Crystal & Space group & Theory & Result \\
\hline
In2AlN3 & Cmc21 & GGA-PBEsol & cell volume 325.2 Å³; number of formula units Z 4 \\
2H-SiGe & - & MS2 & volume of the unit cell 85.53 Å³; number of formula units Z 2 \\
Al$_2$In$_2$PSbAs$_2$ & C2 & PET-OMAD-S (machine-learned potential) & unit cell volume 416.8 Å³; number of formula units Z 2 \\
Ca4TiN4 & P-1 & r²SCAN+rVV10 & cell volume V 279.6 Å³; number of atoms in the cell 18 \\
In$_2$Zn & I4/mcm & r²SCAN & unit cell volume (12 atoms) 264.9 Å³ \\
Li3PaU2S6 & C2/m & r²SCAN & unit cell volume (Z = 2) 496.8 Å³ \\
GeGa2Te4 & I-4m2 & PET-MAD-S 1.6 (machine-learned potential) & volume of the conventional unit cell (14 atoms) 389.4 Å³; volume per atom 27.81 Å³ \\
AuSbS$_2$ & Pnma & DFT-LDA & volume of the unit cell (Z = 4) 353.1 Å³ \\